DFT results

wurtzite GaN by DFT-PBE → volume of the conventional unit cell (4 atoms) 47.06 Å³
Ba2PtO4 (space group Pbam, orthorhombic) by DFT (r2SCAN) → volume of the conventional unit cell (14 atoms) 226.2 Å³
PbMgCrCl6 (space group Cc, monoclinic) by r2SCAN+U+rVV10 → volume of the conventional unit cell (36 atoms) 897.1 Å³
ZrVCl6 (space group P-31c) by r2SCAN+U+rVV10 → volume of the conventional unit cell (16 atoms) 394.1 Å³
AgMnTiS4 (space group Imma, orthorhombic) by DFT (r2SCAN) → volume of the conventional unit cell 548.3 Å³, number of atoms in the cell 28, volume per atom 19.58 Å³
Ga2Si2O7 (space group Fd-3m, cubic) by DFT-PBEsol → volume of the conventional unit cell 761.7 Å³, number of atoms in the cell 88
SbSO (space group I4/mmm) by DFT-PBEsol → volume of the conventional unit cell 204.4 Å³, number of atoms in the cell 12
Cd6MgSeTe6 (space group Cm, monoclinic) by DFT (r2SCAN) → volume of the conventional unit cell 953.5 Å³, number of formula units Z 2
Fe5Co2Ni3 (space group P4/mmm, tetragonal) by MACE-MPA-0 (machine-learned potential) → volume of the conventional unit cell (10 atoms) 114.8 Å³
Ba3LaO4 (space group C2/m, monoclinic) by DFT (r2SCAN) → volume of the conventional unit cell 319.0 Å³, number of formula units Z 2, volume per atom 19.94 Å³
Li2Pr2Ge3 (space group Cmcm) by DFT (r2SCAN) → volume of the conventional unit cell 587.7 Å³, number of atoms in the cell 28
GaAlSe3 (space group R3c) by SevenNet-0 (machine-learned potential) → volume of the conventional unit cell (hexagonal axes) 655.1 Å³, number of atoms in the cell 30
TlCu2TaS4 (space group Ama2, orthorhombic) by DFT-PBEsol → volume of the conventional unit cell 716.3 Å³, number of formula units Z 4, volume per atom 22.38 Å³
delta-WN (space group P-6m2) by PET-OMAD-S (machine-learned potential) → volume of the conventional unit cell 20.21 Å³, number of atoms in the cell 2
CoAg2Ni6Cu6 (space group Fmm2) by EAM (force field) → volume of the conventional unit cell (Z = 4) 739.0 Å³
BeZn3Te4 (space group P3m1) by PBEsol+D3(BJ) → volume of the conventional unit cell (Z = 1) 203.2 Å³
SnGeSi (space group P3m1, trigonal) by PET-OMAD-S (machine-learned potential) → volume of the conventional unit cell 305.2 Å³, number of atoms in the cell 12, volume per atom 25.44 Å³
Cr2F5 (space group C2/c, monoclinic) by r2SCAN+rVV10 → volume of the conventional unit cell 346.9 Å³, number of atoms in the cell 28, volume per atom 12.39 Å³
Mg2HgF6 (space group P-31m) by DFT-PBEsol → volume of the conventional unit cell 114.8 Å³, number of atoms in the cell 9
Cd2ZnS2Se (space group P3m1, trigonal) by DFT (LDA) → volume of the conventional unit cell (Z = 1) 140.2 Å³
Sr2SnTiO6 (space group P4/mmm, tetragonal) by DFT-PBEsol → volume of the conventional unit cell (Z = 1) 126.2 Å³, volume per atom 12.62 Å³
CsZnFeF6 (space group Imma, orthorhombic) by PBE+U → volume of the conventional unit cell (Z = 4) 596.2 Å³
NbTcGa2Al8 (space group P312, trigonal) by DFT (r2SCAN) → volume of the conventional unit cell 184.2 Å³, number of atoms in the cell 12
Sr2(O2)F2 (space group C2/m, monoclinic) by r2SCAN+rVV10 → volume of the conventional unit cell (Z = 2) 185.9 Å³, volume per atom 15.49 Å³
O3-type NaCoO2 by PET-MAD-S 1.6+D3(BJ) (machine-learned potential) → volume of the conventional unit cell (hexagonal axes, 12 atoms) 109.9 Å³
BeGeP2 (space group I-42d) by DFT (r2SCAN) → volume of the conventional unit cell (Z = 4) 280.2 Å³, volume per atom 17.51 Å³
Pa2Sn2Se7 (space group Imm2) by r2SCAN+rVV10 → volume of the conventional unit cell (Z = 2) 553.1 Å³
MnCrS2Cl (space group Pnma, orthorhombic) by r2SCAN+rVV10 → volume of the conventional unit cell (Z = 4) 376.0 Å³
TiNiZn3 (space group Pm-3m, cubic) by DFT (r2SCAN) → volume of the conventional unit cell 204.9 Å³, number of atoms in the cell 15
MgSc3Mn2 (space group P4/mmm) by PET-OMat-S (machine-learned potential) → volume of the conventional unit cell 115.5 Å³, number of atoms in the cell 6
CaTi2N3 (space group Immm, orthorhombic) by MACE-MPA-0 (machine-learned potential) → volume of the conventional unit cell 143.5 Å³, number of formula units Z 2, volume per atom 11.96 Å³
Hg2WO4 (space group C2/c) by DFT (r2SCAN) → volume of the conventional unit cell (Z = 4) 458.9 Å³